| crystal | symmetry | functional | result |
|---|---|---|---|
| Cd2STe | P-4m2, tetragonal | PBE+D3(BJ) | unit cell volume 118.4 Å³; number of formula units Z 1 |
| Pb2Si3C3 | Pm | PET-OMat-S (machine-learned potential) | unit-cell volume 133.6 Å³; number of atoms in the cell 8 |